DFT results

| Compound | Space group | System | Method | Work function [eV] |
|---|---|---|---|---|
| Mg7Pd2Ga2(221) surface | C2/m, #12 | - | DFT-r2SCAN | 3.8 |
| Co2AlSi(111) surface | Fm-3m, #225 | outermost layer a half layer of Co, subsurface Si | DFT-r2SCAN | 4.2 |
| Sc2CrB6(110) surface | Pbam, #55 | outermost layer ScB, subsurface B | DFT-r2SCAN | 4.1 |
| Ta2AlC MAX phase(11-20) surface | P63/mmc, #194 | 4.6 Å film | DFT-r2SCAN | 3.9 |
| ZnAl3 | P4/mmm | (110) surface, 4.0 Å film | WC | 4.4 |
| PdAu3Sn6(11-20) surface | P3m1, #156 | 9.0 Å film | DFT-HSE06 | 4.5 |
| CuSn2(111) surface | Fm-3m, #225 | 11.1 Å film | DFT (LDA) | 4.4 |
| CaPd2P2(101) surface | I4/mmm, #139 | outermost layer Ca, subsurface Pd | DFT-r2SCAN | 1.9 |